Simulation summary

We ran HSE06 with spin–orbit coupling on negative charge carriers (e⁻) in HfSeS [P3m1] and found that its S (900 K, doping 1e+18 cm⁻³) is -744 μV/K, its S (900 K, doping 1e+19 cm⁻³) is -552 μV/K, its S (900 K, doping 1e+20 cm⁻³) is -355 μV/K and its S (900 K, doping 1e+21 cm⁻³) is -167 μV/K. When SrLaTe2 [R-3m] is calculated with r2SCAN+rVV10, the Te 5p-band center vs. E_F (occupied states) is -3.83 eV. We ran r²SCAN on Te₂SO₄F₆ [P2₁2₁2₁] and found that its band gap pressure coefficient is -42.9 meV/GPa, its calculated dE_g/d ln V is 0.57 eV, its calculated direct-gap volume deformation potential a_V is -0.15 eV and its K is 13.3 GPa. We ran GGA-PBEsol on NiPd₇B₄ [Cm] ([001] axis strained uniaxially by -2.4%) and found that its density of states within about 0.4 eV of the Fermi energy is 0.287 states/eV per atom, its E(ε) − E(0) is 4.790 meV atom⁻¹ and its uniaxial tensile stress (negative in compression) is -5.270 GPa. When ScAl2N3 [I-4m2] (at 2.5 GPa) is calculated with DD-r2SCANH, the calculated lowest direct band-gap energy E_dir is 4.167 eV. When TiIr [Pm3̄m] is calculated with HSE, the density of states within about 0.2 eV of the Fermi energy is 0.771 states/eV per atom. When Y6FeBr10 [P-1] is calculated with r2SCAN+rVV10, the energy separation between the spin-up and spin-down valence band maxima is 0.25 eV and the opposite-spin conduction band edge above the CBM is 0.79 eV. When LaFeC [Fmmm] is calculated with r2SCAN+rVV10, the Fe–C nearest-neighbor distance is 1.99 Å and the La–C nearest-neighbor distance is 2.78 Å. We ran r2SCAN+rVV10 on tritin octafluoride (Sn₃F₈) [P2₁/c] and found that its rms atomic displacement of tin per Cartesian direction at 0 K is 0.040 Å and its rms atomic displacement of fluorine per Cartesian direction at 0 K is 0.069 Å. We ran r2SCAN+rVV10 on BiAlS₃ [P2₁/c] and found that its band gap pressure coefficient is -140 meV/GPa, its calculated dE_g/d ln V is 3.64 eV, its calculated direct-gap volume deformation potential a_V is 3.17 eV and its K is 26.1 GPa. We ran r²SCAN on amorphous WY (atomic ratio W:Y = 69:31) (remark: a learned potential made the glass) and found that its mass per unit volume is 12.3 g/cm³. We ran r²SCAN on CrFeAs2 [Pnnm] and found that its saturation magnetisation μ_0M_s is 1.01 T and its spin polarization at the Fermi level is -54 %. When Pd₇BiP₂ [I4/mmm] is calculated with r²SCAN, the Fermi-level density of states g(E_F) in the presence of SOC is 0.50 per eV per atom. When Ti₅Mn₄Ag [P4/mmm] is calculated with r²SCAN, the absorption cross section per particle volume (C_abs/V) for a small sphere immersed in water, 400 to 700 nm is 11 μm²/μm³ and the absorption cross section per particle volume (C_abs/V) for a small sphere immersed in water, 700 to 1350 nm is 5.2 μm²/μm³. When NiIrF₆ [R3̄] is calculated with r2SCAN+U, the Ir–F nearest-neighbor distance is 1.94 Å and the Ni–F nearest-neighbor distance is 2.00 Å. We ran r2SCAN+rVV10 on amorphous TiO₂ (remark: a learned potential made the glass; this method failed its lab check; its conductivities tend to be low) and found that its Allen–Feldman thermal conductivity κ_AF at T = 100 K is 0.537 W m-1 K-1, its Allen–Feldman thermal conductivity κ_AF at T = 150 K is 0.803 W m-1 K-1, its Allen–Feldman thermal conductivity κ_AF at T = 200 K is 0.997 W m-1 K-1, its Allen–Feldman thermal conductivity κ_AF at T = 250 K is 1.14 W m-1 K-1, its Allen–Feldman thermal conductivity κ_AF at T = 400 K is 1.36 W m-1 K-1 and its Allen–Feldman thermal conductivity κ_AF at T = 500 K is 1.43 W m-1 K-1. We ran vdW-DF-cx on Ti2MoSeTe5 [Cm] and found that its density of states within about 0.2 eV of the Fermi energy is 0.899 states/eV per atom. When La₂AuAl₆Ge₄ [R3̄m] is calculated with r²SCAN, the formation energy per atom is -0.5 eV atom⁻¹. We ran LAK on chalcopyrite zinc silicon diphosphide [I4̄2d] ((001) in-plane biaxial strain of +1.5%) and found that its calculated VBM–CBM gap is 1.8 eV. In the lab, unstrained ZnSiP2 (chalcopyrite, I-42d) shows a band gap of 2.1 eV. When beta-nickel monohydride is calculated with r²SCAN, the 11 component of the elastic stiffness tensor in Voigt notation is 297 GPa, the 12 component of the elastic stiffness tensor in Voigt notation is 179 GPa and the 44 component of the elastic stiffness tensor in Voigt notation is 84.5 GPa. When Sr₈Bi₅Se [I4̄] is calculated with r2SCAN+rVV10, the EFG tensor eigenvalue V_zz for Se is 4.18 ×10²¹ V/m² and the Se quadrupolar asymmetry parameter η_Q is 0.00. We ran r2SCAN+rVV10 with HSE06 band edges on Cmcm BaPd(010) on a Fm3̄m KCl(100) substrate (remark: this method failed a lab check: a barrier's change between two metals on one substrate) and found that its Schottky barrier height for electrons is 0.858 eV and its Schottky barrier height for holes is 5.74 eV. When Sr₂RuH₆ (110) [Fm3̄m] (film thickness 8.0 Å) is calculated with DFT-LDA, the valence band maximum below the vacuum level is 3.9 eV. When C₇H₁₄ClN₁₀O₆Pr [P1̄] is calculated with r2SCAN+rVV10, the average electron effective mass is 16.00 m_0.